Compound	Space group	Theory	Remark	Result
non-crystalline Si–La–Zr–P–O (23.6 at.% Si, 4.4 at.% La, 3.4 at.% Zr, 2.4 at.% P and 66.3 at.% O)	-	r2SCAN+rVV10	a learned potential made the glass; this method failed its lab check; its conductivities tend to be low	κ_AF at 600 K 0.812 W m⁻¹ K⁻¹
C12H14Br2N2PdS	P-1, No. 2	HSE06 hybrid DFT	-	calculated bandgap energy 3.64 eV